RPBE gives geversite (PtSb₂) a conventional cell volume (Z = 4) of 287.2 Å³. DFT (r2SCAN) predicts that I₄KRb₃ (Cmmm, no. 65) has a unit cell volume of 786.6 Å³ and a number of formula units Z of 2. DFT (r2SCAN) gives Al₂Ba₃GeSi (C2/c, no. 15) a unit-cell volume of 890.5 Å³ and a number of formula units Z of 4. hybrid DFT (HSE06) gives CdIn₂MgPt₂ (P-4m2, no. 115) a volume of the unit cell of 129.1 Å³ and a number of atoms in the cell of 6. DFT (r2SCAN) gives In6Al3GaP10 (C2) a conventional cell volume of 938.8 Å³, a number of formula units Z of 2 and a volume per atom of 23.47 Å³. DFT (r2SCAN) predicts that As₂Cd₂PSbSi₂ (C2, no. 5) has a volume of the unit cell of 394.8 Å³ and a number of formula units Z of 2. AM05 predicts that LiRhSbSc (F-43m, no. 216) has a unit-cell volume (Z = 4) of 257.2 Å³ and a volume per atom of 16.08 Å³. DFT (r2SCAN) predicts that IrSi₂₄Ta₁₁ (C2, no. 5) has a volume of the conventional unit cell of 1028 Å³ and a number of atoms in the cell of 72. HSE06+D3(BJ) predicts that S₅SeSn₃ (Cm, no. 8) has a cell volume (18 atoms) of 401.1 Å³. HSEsol gives LiP₂Rb₂Sc (Ibam, no. 72) a volume of the conventional unit cell (24 atoms) of 635.8 Å³. DFT (r2SCAN) gives Be₄CsP₃ (P4/mmm, no. 123) a cell volume V (Z = 1) of 137.1 Å³. DFT (PBE) gives B6AlP7 (R3m) a volume of the conventional unit cell (hexagonal axes, 42 atoms) of 537.3 Å³. r²SCAN+rVV10 predicts that In₃Sc₂Te₆Y (C2/m, no. 12) has a cell volume V of 746.9 Å³, a number of formula units Z of 2 and a volume per atom of 31.12 Å³. DFT (r2SCAN) gives monoclinic Li₂O₃Ti a conventional cell volume (48 atoms) of 421.9 Å³. SevenNet-l3i5 (machine-learned potential) gives Ag₃Ti₄ZnZr₄ (I4mm, no. 107) a conventional cell volume of 459.2 Å³ and a number of atoms in the cell of 24. DFT (r2SCAN) gives ZrTa2C2 (R-3m) a conventional cell volume (hexagonal axes, Z = 3) of 202.7 Å³.